Calculated properties

1. rhombohedral radium strontium bromide (RaSrBr₄) (space group R3̄m): optB86b-vdW conventional cell volume (hexagonal axes, Z = 3) 657.3 Å³
2. hexagonal yttrium scandium sulfide (YScS₂) (space group P6₃/mmc): r²SCAN cell volume V 312.2 Å³, number of atoms in the cell 16, volume per atom 19.51 Å³
3. rhombohedral tungsten vanadium carbide (WV₂C₂) (space group R3̄m): LDA unit-cell volume (hexagonal axes) 156.0 Å³, number of atoms in the cell 15
4. monoclinic hafnium tin sulfide (HfSn₂S₆) (space group C2/m): MACE-MPA-0+D3(BJ) (machine-learned potential) volume of the unit cell (Z = 2) 396.4 Å³, volume per atom 22.02 Å³
5. rhombohedral InBAsSb (space group R3m): GGA-PBE volume of the conventional unit cell (hexagonal axes, Z = 3) 264.8 Å³
6. monoclinic Cs₂RbTa₃O₆(BO₃)₂ (space group Cm): PBE0 unit cell volume (Z = 2) 549.2 Å³
7. orthorhombic cesium silver fluoride (CsAg₂F₃) (space group Immm): GGA-PBEsol volume of the unit cell (12 atoms) 223.3 Å³
8. orthorhombic lanthanum lutetium oxide (LaLuO₃) (space group Imma): r²SCAN-L unit cell volume (Z = 4) 296.5 Å³
9. tetragonal Ge₂SnSiN₄ (space group I4̄): PET-OMAD-S (machine-learned potential) volume of the unit cell (16 atoms) 220.9 Å³
10. orthorhombic BaLuGaO₂Se₂ (space group Pnma): r²SCAN+rVV10 cell volume (Z = 4) 621.6 Å³
11. CoPtSi4 (space group R-3m): GGA-PBEsol unit cell volume (hexagonal axes) 253.9 Å³, number of atoms in the cell 18
12. triclinic AuN₂Te (space group P1̄): rev-vdW-DF2 volume of the unit cell (8 atoms) 212.4 Å³